According to DFT-r2SCAN, La2C2Bi (space group C2/c) has a bare intraband plasma frequency ħω_p of 2.42 eV, a lowest bare plasma energy over all polarisations of 1.98 eV, a lowest plasmon energy ħω_pl of 9.98 eV, a solar energy absorption of an opaque layer of 62 %, a light transmittance τ_v of a 10 nm layer of 39 % and a spectral width of the indefinite-permittivity range of 0.02 eV.
At the DFT-r2SCAN level, Y₄NiZn₃ (space group #123) shows a bare intraband plasma frequency ħω_p of 3.86 eV, a lowest bare plasma energy over all polarisations of 3.33 eV, a lowest plasmon energy ħω_pl of 12.76 eV, a solar energy absorption of an opaque layer of 45 %, a light transmittance τ_v of a 10 nm layer of 33 % and a spectral width of the indefinite-permittivity range of 0.00 eV.